crystalline VWC2 on top of Al2O3, interfacial oxygen 7 nm⁻² / r2SCAN with HSE06 band edges (remark: a learned potential made the glass; doubtful) / p-type Schottky barrier height: 3.325 eV
BeB2N2 (P3m1) / DFT-HSE06 / computed bandgap: 2.08 eV
InBiS3 (P21/m, No. 11), In-site Co (Co_In), defect formation energy minimized over growth conditions / r2SCAN+rVV10 with HSE06 band edges / energy of defect formation with the Fermi level at the gap centre: 1.00 eV
AlHg2CuSe4 (I-4, No. 82) / r2SCAN+SOC (remark: The undoped crystal's own electrons and holes change the coefficient by 10 μV/K or more up to 10¹⁸ per cm³ at 300 K, up to 10¹⁹ at 600 K and up to 10²⁰ at 900 K, and the second set's often at heavier doping and lower temperature too. Those values, of which some even have their sign reversed, hang on the gap, and on giving electrons and holes the same relaxation time. r2SCAN usually makes a gap too narrow. HSE06 gives these bands a gap of 0.82 eV) / S_undoped(300 K): -195 uV/K / S_undoped(600 K): -113 uV/K / S_undoped(900 K): -90 uV/K
Rh5Ti3 (Pbam, No. 55), (010) surface plane, a half layer of TiRh termination above Rh / DFT-r2SCAN / outward displacement of the outermost Ti atoms relative to the slab centre: -0.38 Å / outward displacement of the outermost Rh atoms relative to the slab centre: -0.16 Å
a-O-La-Al (20 at.% La and 20 at.% Al, balance O), Cu at an interstitial site (Cu_i) / DFT-HSE06 (remark: this method failed its lab check; a learned potential made the glass) / SD of the (+2/+1) level above EV over sites: 0.48 eV / SD of the (+1/0) level above EV over sites: 0.14 eV / SD of the (0/-1) level above EV over sites: 0.23 eV / SD of the (+1/-1) level above EV over sites: 0.11 eV
RhSr3 (Cmcm, No. 63) / r2SCAN+rVV10 / modulus of elasticity in shear: 11.7 GPa / Young modulus: 29.5 GPa / Poisson's ratio: 0.27 / density ρ: 4.15 g/cc / B: 20.0 GPa / elastic anisotropy index Aᵁ: 0.39
HfSbTe4 (P2/m, No. 10) / rev-vdW-DF2 / volume: 31.8 Å³ per atom
PdNiBa2O5 (Cmc21, No. 36) / r2SCAN+U / nickel site moment: 1.67 Bohr magnetons / palladium site moment: 0.14 Bohr magnetons
In3YS6 (P21/m, No. 11), free carriers (electrons) / HSE06+SOC / S (900 K, doping 1e+18 cm⁻³): -496 uV/K / S (900 K, doping 1e+19 cm⁻³): -305 uV/K / S (900 K, doping 1e+20 cm⁻³): -154 uV/K / S (900 K, doping 1e+21 cm⁻³): -66 uV/K
ordered Rb0.5K0.5NO3 (C2/c, No. 15) / DFT-r2SCAN / rubidium phonon band centre: 76 cm⁻¹ / potassium phonon band centre: 125 cm⁻¹ / nitrogen phonon band centre: 932 cm⁻¹ / oxygen phonon band centre: 446 cm⁻¹
C4H6AgN3O3S (P-1, No. 2) / r2SCAN+rVV10 / B/G: 2.12 / longitudinal elastic wave velocity (vl): 3.58 km s⁻¹ / transverse acoustic velocity: 1.93 km s⁻¹ / average acoustic velocity: 2.15 km s⁻¹ / T_Debye: 293 K / lower limit of lattice thermal conductivity: 0.87 W/(m·K)
PdTl2ClBr3 (Amm2, No. 38) / DFT-HSE06 / formation energy: -0.87 eV/atom
Ge3AsP2 (C2/m, No. 12), 600 K / r2SCAN+rVV10 / median heat-carrier MFP: 50 nm / median speed of heat-carrying phonons: 2.3 km s⁻¹ / κ-weighted median phonon relaxation time: 19 ps
wurtzite-derived Zn2PN3 / DFT-r2SCAN / highest linear electro-optical (Pockels) coefficient: 0.87 pm/V / largest EO figure of merit n³r: 9.79 pm/V / largest electro-optic n³r normalised to the permittivity along the field: 0.97 pm/V
NiSi in contact with Si(100), with interfacial Ca / r2SCAN with HSE06 band edges (remark: this method failed its lab check) / n-type Schottky barrier height: 0.42 eV / p-type Schottky barrier height: 0.70 eV